DFT results

compound, symmetry, theory, quadrupole coupling size (Co) [MHz], highest NQR line (Co) [MHz], field gradient Vzz (Mn) [×10²¹ V/m²], field gradient's asymmetry (Mn), quadrupole coupling size (Mn) [MHz], highest NQR line (Mn) [MHz]
Cl6 Co1 Mn1 Rb1, P1, r2SCAN+U+rVV10, 83.2, 17.3, -3.72, 0.08, 29.7, 8.90